Simulation summary

According to DFT-r2SCAN, the HoPd2In7 (116) surface [I4/mmm] (remark: on (116), S next to Ho, H to Ho and In) has a barrier to splitting adsorbed H2S in r2SCAN of 0.37 eV and a transition-state energy for splitting H2S in r2SCAN of -0.236 eV.